Simulation summary

At the PET-OMat-S (machine-learned potential) level, TiZr2MoN4 (P3m1) shows a unit-cell volume (Z = 1) of 89.70 Å³.

At the PBEsol level, tetragonal LaMg₄Ge₃ (No. 123) shows a unit-cell volume (8 atoms) of 173.3 Å³.

According to r2SCAN+U, orthorhombic SnMn₄Ca₂₇O₃₂ (No. 65) has a unit-cell volume of 1728 Å³, a number of formula units Z of 2 and a volume per atom of 13.50 Å³.

At the MS-B86bl level, trigonal W₄TiSi₃C₈ (No. 156) shows a unit-cell volume of 192.1 Å³, a number of atoms in the cell of 16 and a volume per atom of 12.01 Å³.

At the PBEsol level, tetragonal Ga₂GeTe (No. 122) shows a unit-cell volume (Z = 4) of 420.3 Å³.

According to r2SCAN, orthorhombic MgCaSiO₄ (No. 62) has a unit-cell volume of 316.7 Å³ and a number of formula units Z of 4.

At the r2SCAN+rVV10 level, monoclinic TaTlOCl₄ (No. 12) shows a unit-cell volume (14 atoms) of 330.1 Å³.

At the r2SCAN+rVV10 level, tetragonal PtCo₈ (No. 139) shows a unit-cell volume of 203.8 Å³ and a number of atoms in the cell of 18.

According to rVV10, trigonal Zr₃S₄Se₂ (No. 157) has a unit-cell volume of 217.2 Å³ and a number of formula units Z of 1.

At the PBE level, In2Cu3Sn2 (C2/m) shows a unit-cell volume (Z = 2) of 282.6 Å³.

According to r2SCAN+rVV10, orthorhombic RhYSi (No. 62) has a unit-cell volume of 213.8 Å³ and a number of formula units Z of 4.

According to PBEsol, spinel Cr₂FeO₄ has a unit-cell volume (Z = 8) of 565.6 Å³ and a volume per atom of 10.10 Å³.

At the PBE+D3(BJ) level, monoclinic BiNaCl₄ (No. 12) shows a unit-cell volume of 337.1 Å³ and a number of formula units Z of 2.

According to rSCAN, AlAs has a unit-cell volume of 182.8 Å³ and a number of formula units Z of 4.

According to PBE, monoclinic AlInSc₃N₅ (No. 12) has a unit-cell volume of 449.8 Å³ and a number of atoms in the cell of 40.

According to PET-OMat-S (machine-learned potential), hexagonal Zn₃Fe₂Ce (No. 191) has a unit-cell volume of 96.86 Å³, a number of atoms in the cell of 6 and a volume per atom of 16.14 Å³.

According to PBEsol, orthorhombic Zn₂CdSeTe₂ (No. 21) has a unit-cell volume (12 atoms) of 300.3 Å³ and a volume per atom of 25.02 Å³.

According to PBEsol, monoclinic Zn₂MgRb₂S₄ (No. 12) has a unit-cell volume of 410.2 Å³, a number of atoms in the cell of 18 and a volume per atom of 22.79 Å³.

According to r2SCAN, GaAl3Sb3As (Pm) has a unit-cell volume of 221.6 Å³, a number of formula units Z of 1 and a volume per atom of 27.70 Å³.

At the LDA level, Na3As-type K3As (P63/mmc) shows a unit-cell volume of 271.8 Å³ and a number of atoms in the cell of 8.

According to r2SCAN, U2Ru5B4 (Pbam) has a unit-cell volume (22 atoms) of 276.8 Å³ and a volume per atom of 12.58 Å³.

According to OFR2, triclinic GaAlAg₂STe₃ (No. 1) has a unit-cell volume of 219.0 Å³ and a number of formula units Z of 1.

At the PET-MAD-S 1.6 (machine-learned potential) level, monoclinic MgCd₅Te₆ (No. 12) shows a unit-cell volume of 671.3 Å³ and a number of atoms in the cell of 24.

At the r2SCAN level, alpha-CdSO₄ shows a unit-cell volume (Z = 2) of 146.9 Å³.